{"compound": "F₇HfRbSr", "space_group": "Cmcm, no. 63", "method": "r2SCAN meta-GGA", "total magnetic moment per formula unit [μB]": 0.00}
{"compound": "Ba₃O₆Pt", "space_group": "C2/m, no. 12", "method": "r2SCAN meta-GGA", "total magnetic moment per formula unit [μB]": 2.0}
{"compound": "C15 HfZn₂", "method": "r2SCAN meta-GGA", "total magnetic moment per formula unit [μB]": 1.03}
{"compound": "As₁₆In₁₅Pd", "space_group": "I-42m, no. 121", "method": "r2SCAN+rVV10", "total magnetic moment per formula unit [μB]": 0.00}